DFT results

BiPtS in P2_13, no. 198 | isotropic Eliashberg theory in PBEsol | superconducting temperature by isotropic Eliashberg theory: 1.7 K